α-CuInSe2, interstitial hydrogen atom (H_{i}) by HSE06 → (1+/0) CTL above the VBM 0.86 eV, (1+/0) CTL below the CBM 0.00 eV
LiMg2RuH7 (P63/mmc), aluminum-for-magnesium substitution (Al_{Mg}) by r2SCAN with HSE06 band edges → number of singly occupied orbitals in the +1 charge state 0.00, number of singly occupied orbitals in the 0 charge state 1